Computed values

ordered Sc2In0.5Ga0.5N (space group P-6m2) / HSE06 / volume of the unit cell: 131.2 Å³ / number of atoms in the cell: 8
Pb5Ge2Si5 (space group Pmm2) / PBE / unit-cell volume (12 atoms): 351.4 Å³